ordered Al0.75Ga0.25As (P-43m) was studied in PET-OMAD-S (machine-learned potential), where its conventional cell volume (8 atoms) equals 183.0 Å³.
CaAl2 (P6/mmm) was studied in r²SCAN+rVV10, where its conventional cell volume (Z = 1) equals 67.44 Å³ and its volume per atom equals 22.48 Å³.
Nb7Mo (I4/mmm) was studied in OFR2, where its conventional cell volume equals 277.3 Å³, its number of atoms in the cell equals 16 and its volume per atom equals 17.33 Å³.
ordered Hf0.25Zr0.75S2 (I-42m) was studied in PET-OMat-S (machine-learned potential), where its conventional cell volume (24 atoms) equals 504.0 Å³ and its volume per atom equals 21.00 Å³.